compound, space group, functional, remark, frequency of the highest polar LO mode [cm^-1], expt.
trigonal Ag3Co(CN)6, "P-31m, trigonal", r2SCAN, -, 2237, -
monoclinic Ag2ZnCoF6, "P2_1/c, monoclinic", r²SCAN+U and HSE06, -, 488, -
CsPO2F2, Pnma, r2SCAN, -, 1360, -
hexagonal La3(SeO3)4F, "P6_3mc, hexagonal", r2SCAN, has imaginary modes, 862, -
monoclinic MnCr2Se4, "C2/m, monoclinic", r²SCAN and PBEsol+U, -, 284, -
delafossite YCuO2, R-3m, r2SCAN, -, 725, -
lutetium aluminum garnet (Lu3Al5O12), -, r2SCAN, -, 869, -
monoclinic Ca3TeO6, "P2_1/c, monoclinic", r2SCAN, -, 747, -
monoclinic GdBiO4, "P2_1/c, monoclinic", r²SCAN and HSE06, -, 668, -
La2AlCrO6, C2/m, r²SCAN+U and HSE06, -, 736, -
Ba2ZnSbP, P21/m, r²SCAN and r²SCAN+rVV10, -, 370, -
MnPd3O8, R-3m, r²SCAN and HSE06, -, 662, -
LuOI, P4/nmm, r²SCAN and r²SCAN+rVV10, -, 567, -
ZnTe, P6422, r²SCAN and r²SCAN+rVV10, -, 206, "ZnTe (ZnS structure, F-43m): zone-centre LO phonon 206 cm⁻¹ (infrared reflectivity oscillator fit)"
LiNb3O8, P21/c, r2SCAN, -, 910, -
Li2CeN2, P-3m1, r2SCAN, -, 637, -
CaMgCoF6, P-31c, r²SCAN+U and HSE06, -, 559, -
tetragonal BaO2, -, r2SCAN, -, 355, -
Ca2TaMoO6, C2/m, r²SCAN+U and HSE06, -, 766, -
tetragonal Li2EuGeS4, "I-42m, tetragonal", r²SCAN and HSE06, -, 452, -
LaAuTe2, Pbcm, r²SCAN and r²SCAN+rVV10, -, 164, -
monoclinic MgHg2Te3, "Cc, monoclinic", r²SCAN and r²SCAN+rVV10, -, 263, -
orthorhombic Pr2CuO4, "Cmce, orthorhombic", r²SCAN and HSE06, -, 731, -
CaGeN2, I-42d, r2SCAN, -, 822, -